According to r²SCAN, Zr4BiSb [I4mm] has a formation energy of -0.58 eV/atom.
According to PET-MAD-S 1.6 (machine-learned potential), orthorhombic GaInSb₂ [Pmn2₁] has a formation energy of -0.22 eV/atom.